CdHgZn2Se4 [Cm]
functional: PBEsol
volume of the unit cell: 406.3 Å³
number of atoms in the cell: 16

scandium bismuth telluride Sc3BiTe2 [Immm]
functional: PBEsol
volume of the unit cell (12 atoms): 300.1 Å³

niobium telluride NbTe5 [Cmcm]
functional: r2SCAN
volume of the unit cell (Z = 4): 825.6 Å³
volume per atom: 34.40 Å³

intermetallic Ti2AgAu3 [Imma]
functional: PET-OMat-S (machine-learned potential)
volume of the unit cell (Z = 4): 419.4 Å³
volume per atom: 17.48 Å³